Computed values

At the r2SCAN level, KNiPu2S4 in Cmcm shows a density of states at the Fermi energy of 0.34 per eV per atom.
According to r2SCAN+SOC, trigonal Zr₆Ge₂N in P3̄1m (+2% biaxial strain parallel to (112̄0)) has a DOS near EF (about ±0.2 eV) of 0.791 states/eV per atom.
At the r2SCAN level, tetragonal Rh₂TaMg in I4/mmm shows a modulus of rigidity of 82 GPa and a Young's modulus (Y) of 217 GPa.
According to r2SCAN, monoclinic Cs₂U₂O₇ (caesium diuranate) in C2/m (+1.5% biaxial strain parallel to (001)) (remark: without LO-TO splitting) has a highest optical phonon frequency at Γ of 784 cm⁻¹.